Compound	Symmetry	Method	E_inv (r2SCAN, negative for inverted bands) [eV]
LiAgHg2CdTe4	P-42m	r²SCAN with spin-orbit coupling	-0.02